Calculated properties

[r²SCAN] Bi₂ScO₆ (P321): ε_2^inter(3 eV) = 3.3, ε_2^inter(5 eV) = 3.0
[r²SCAN] La2Ni7Al12 (P-6): ε_2^inter(0.5 eV) = 64, ε_2^inter(0.75 eV) = 53, ε_2^inter(1 eV) = 36, ε_2^inter(1.25 eV) = 25, ε_2^inter(1.5 eV) = 24, ε_2^inter(2 eV) = 20
[r²SCAN] Ta2Nb3Mo3 (Immm): ε_2^inter(3 eV) = 19, ε_2^inter(5 eV) = 20
[r²SCAN] RuIr₅Ga₆ (Immm): ε_2^inter(0.5 eV) = 14, ε_2^inter(0.75 eV) = 17, ε_2^inter(1 eV) = 17, ε_2^inter(1.25 eV) = 20, ε_2^inter(1.5 eV) = 19, ε_2^inter(2 eV) = 16
[r²SCAN+rVV10] Ca₄Pt (Cmce): ε_2^inter(0.5 eV) = 69, ε_2^inter(0.75 eV) = 59, ε_2^inter(1 eV) = 33, ε_2^inter(1.25 eV) = 19, ε_2^inter(1.5 eV) = 12, ε_2^inter(2 eV) = 6.4
[r²SCAN] PtCu₃ (I4/mmm): ε_2^inter(0.5 eV) = 36, ε_2^inter(0.75 eV) = 27, ε_2^inter(1 eV) = 22, ε_2^inter(1.25 eV) = 27, ε_2^inter(1.5 eV) = 26, ε_2^inter(2 eV) = 18
[r²SCAN] LaPt2Zn (R-3m): ε_2^inter(3 eV) = 11, ε_2^inter(5 eV) = 6.6
[r²SCAN] Ti₃Ru₄Ga (Pmmm): ε_2^inter(0.5 eV) = 36, ε_2^inter(0.75 eV) = 12, ε_2^inter(1 eV) = 8.9, ε_2^inter(1.25 eV) = 8.8, ε_2^inter(1.5 eV) = 20, ε_2^inter(2 eV) = 33
[r²SCAN] MnPd₅Sn (P4/mmm): ε_2^inter(0.5 eV) = 33, ε_2^inter(0.75 eV) = 19, ε_2^inter(1 eV) = 19, ε_2^inter(1.25 eV) = 20, ε_2^inter(1.5 eV) = 25, ε_2^inter(2 eV) = 24
[r²SCAN] ScTiAl₆ (P6̄m2): ε_2^inter(3 eV) = 23, ε_2^inter(5 eV) = 13
[r²SCAN] SrIr₂GaSn (P4/nmm): ε_2^inter(3 eV) = 11, ε_2^inter(5 eV) = 5.4
[r²SCAN] Nb₂Pd₈Ge (Immm): ε_2^inter(0.5 eV) = 42, ε_2^inter(0.75 eV) = 34, ε_2^inter(1 eV) = 32, ε_2^inter(1.25 eV) = 28, ε_2^inter(1.5 eV) = 25, ε_2^inter(2 eV) = 33